Computed values

Within LDA (VWN), InAl2P2As [I-4m2, No. 119] (using the GaAl2P2As cell parameters) is found to have a theoretical minimum vertical band gap of 1.587 eV.